Calculated properties

When As4 Ga5 N1 [No. 82] is calculated with GFN1-xTB (tight binding), the frequency of the lowest Γ-point optical mode (negative values denote imaginary frequencies) is 74.65 cm⁻¹.
When the calcium palladium silver germanide Ca2Pd3AgGe4 [No. 115] is calculated with DFT-r2SCAN, the formation energy from the elements is -0.57 eV atom⁻¹.
When Co2Sn3 [R-3c] is calculated with r2SCAN+SOC, the spin magnetisation is 0.20 T.
We ran DFT-r2SCAN on As1 P2 Sc4 [No. 63] and found that its modulus of rigidity is 51.7 GPa, its Young's modulus of elasticity is 130 GPa, its Poisson ratio is 0.26, its crystal density is 3.73 g/cc, its bulk modulus under hydrostatic loading is 91.3 GPa and its elastic anisotropy index Aᵁ is 0.21.
When As3 Cd4 Cu4 P1 [No. 107] (at the lattice parameters of Mg4Cu4As3P) is calculated with DFT-r2SCAN, the frequency of the lowest Γ-point optical mode (negative values denote imaginary frequencies) is 48.41 cm⁻¹.
When a-Si0.7Mg0.3O1.7 is calculated with DFT-r2SCAN (remark: a learned potential made the glass), the energy of formation is -2.903 eV atom⁻¹.
We ran Boltzmann equation in r2SCAN on alpha-manganese selenide [No. 225] (remark: without scattering by spins) and found that its ratio of maximum to minimum directional lattice thermal conductivity at 300 K from the Boltzmann transport equation with the r2SCAN functional is 1.00, its smallest eigenvalue of the κL tensor at 300 K (r2SCAN-BTE) is 4.70 W/(m·K) and its average κL (r2SCAN, 300 K) is 4.7 W/(m·K).
We ran DFT-r2SCAN on Ta2Nb3W [Cmmm] and found that its ratio of absorption cross-section to particle volume for a small sphere suspended in water at wavelengths of 400 to 700 nm is 13 μm²/μm³ and its ratio of absorption cross-section to particle volume for a small sphere suspended in water at wavelengths of 700 to 1350 nm is 5.3 μm²/μm³.
We ran DFT-r2SCAN on Hf4AlSnC2 [P-6m2] and found that its formation energy from the elements is -0.83 eV atom⁻¹.
We ran r2SCAN+rVV10 on the mercury aluminum telluride HgAl2Te4 [No. 82] and found that its hull distance is 0.0 meV/atom, its cohesive energy is 3.06 eV atom⁻¹, its crystal density is 5.65 g/cc and its formation energy with SOC is -0.453 eV atom⁻¹. Measurements on HgAl2Te4 (I-4) find a density of 5.81 g/cm³ (defect chalcopyrite, structure assignment marked uncertain).
When intermetallic TaWCo3Ni3 [No. 38] is calculated with DFT-HSE06, the K0 is 281 GPa.
When Pd2NiSi [Cmcm] is calculated with DFT-HSE06, the calculated bandgap is 0.00 eV.
We ran DFT-HSE06 on 6H-silicon carbide and found that its calculated direct gap Eg^dir is 4.12 eV. As measured, SiC (3C, F-43m) has a smallest direct gap of 6.0 eV (298 K).
We ran DFT-HSE06 on CN3SO2F3 [P21/c] and found that its calculated direct gap Eg^dir is 6.30 eV and its bandgap calculated with spin–orbit coupling (SOC) is 6.22 eV.
We ran DFT-r2SCAN on intermetallic YIr2In5 [No. 71] and found that its interband contribution to ε2 at 0.5 eV is 38, its interband contribution to ε2 at 0.75 eV is 42, its interband contribution to ε2 at 1 eV is 37, its interband contribution to ε2 at 1.25 eV is 30, its interband contribution to ε2 at 1.5 eV is 19 and its interband contribution to ε2 at 2 eV is 18.
When the manganese chromium niobium oxide Mn3Cr3Nb2O16 [No. 1] is calculated with r2SCAN+U, the Curie point temperature is 49 K, the molecular-field ordering temperature is 197 K, the Curie–Weiss temperature is 171 K and the magnon band width is 84 meV.
When Ba1 Ge1 S4 Sr1 [No. 11] is calculated with DFT-HSE06, the calculated direct gap Eg^dir is 3.62 eV and the bandgap calculated with spin–orbit coupling (SOC) is 3.53 eV.
When the potassium terbium yttrium telluride K2TbYTe4 [No. 10] is calculated with r2SCAN+rVV10, the formation energy from the elements is -1.67 eV atom⁻¹.
We ran DFT-r2SCAN on intermetallic MnAu3Al2 [No. 65] and found that its modulus of the Mn atomic spin moment with SO coupling is 4.12 Bohr magnetons.
When magnesium phosphide (Mg3P2) [No. 164] is calculated with diffusion Monte Carlo on cohesion (with LDA's fixed nodes, against r2SCAN), the cohesive energy correction ΔE_coh from diffusion quantum Monte Carlo is -0.11 eV atom⁻¹.
When intermetallic ZrPd3 [No. 221] is calculated with rev-vdW-DF2, the density of states within about 0.2 eV of the Fermi energy is 0.409 states/eV per atom, the average Fermi velocity is 2.564 10⁵ m/s, the VRH shear modulus G is 84.99 GPa, the VRH-averaged elastic modulus E is 221.1 GPa, the C11 is 272.9 GPa and the C12 is 141.0 GPa.
We ran r2SCAN+rVV10 on C10H8N2O4S [No. 2] and found that its n(N 2p) per atom summed over filled states is 2.7, its occupied N 2p band centre relative to the VBM is -6.81 eV, its n(S 3p) per atom summed over filled states is 3.7 and its occupied S 3p band centre relative to the VBM is -3.33 eV.
We ran DFT-HSE06 on potassium metaborate (KBO2) [No. 167] and found that its calculated direct gap Eg^dir is 5.83 eV.
When Bi2 Ge1 O5 [No. 36] is calculated with DD-r2SCANH with spin-orbit coupling, the calculated bandgap is 4.19 eV. Experiment gives Bi2 Ge1 O5 (orthorhombic, Cmc21) an optical gap of 3.35 eV (powder, nanostructure, from absorption edge near 370 nm, nanosheet microflowers, UV-vis diffuse reflectance).
When Cl3 La4 P2 [No. 164] is calculated with r2SCAN+rVV10, the unscreened free-carrier plasma energy ħω_p is 3.12 eV, the minimum unscreened plasma energy over polarizations is 0.14 eV, the lowest plasmon energy is 1.88 eV, the spectral width of the transmission window above the plasmon is 0.28 eV, the percentage of solar radiation absorbed by an opaque slab is 55 % and the light transmittance τv of a 10 nm layer is 84 %.
When Co3 Ge1 Sb5 [No. 10] is calculated with DFT-r2SCAN, the n(Co 3d) per atom summed over filled states is 8.0, the EF-referenced center of mass of the occupied Co 3d partial DOS is -2.08 eV, the n(Ge 4s) per atom summed over filled states is 1.6, the EF-referenced center of mass of the occupied Ge 4s partial DOS is -8.12 eV, the n(Ge 4p) per atom summed over filled states is 2.7 and the EF-referenced center of mass of the occupied Ge 4p partial DOS is -2.89 eV.
We ran MS-PBEl on the barium strontium tin oxide Ba2SrSn2O7 [No. 139] (pressurized to 10 GPa) (remark: doubtful) and found that its harmonic average of the effective mass of holes over crystal directions is 2.401 m_e.
When the sodium manganese iridium sulfide Na2MnIr2S6 [No. 12] is calculated with DFT-r2SCAN, the electron effective mass along the b axis is 1.2 m_e, the effective mass of conduction electrons along a direction inclined 15° to the reciprocal lattice vector a* is 4.8 m_e and the electron effective mass at 15° from the c axis is 7.1 m_e.
We ran DFT-r2SCAN on the rubidium beryllium fluoride Rb3Be2F8 [No. 166] and found that its principal EFG component Vzz at the Be site is 0.05 ×10²¹ V/m², its quadrupole asymmetry parameter for beryllium is 0.00, its magnitude of the Be quadrupole coupling constant is 0.065 MHz and its highest ν_NQR(Be) is 0.032 MHz.
We ran r2SCAN0 on chalcopyrite CuGaSe2 [I-42d] (at 4 GPa) and found that its calculated bandgap is 2.49 eV. In the lab, CuGaSe2 (chalcopyrite, I-42d) at ambient pressure shows a band gap of 1.67 eV.
When the strontium calcium telluride SrCa2Te3 [No. 71] is calculated with r2SCAN+rVV10, the rms atomic displacement of strontium per Cartesian direction at 0 K is 0.045 Å, the rms atomic displacement of calcium per Cartesian direction at 0 K is 0.056 Å and the rms atomic displacement of tellurium per Cartesian direction at 0 K is 0.041 Å.
We ran DFT-r2SCAN on the thallium protactinium fluoride Tl3PaF7 [No. 8] and found that its net magnetization is 0.09 μ_B/atom.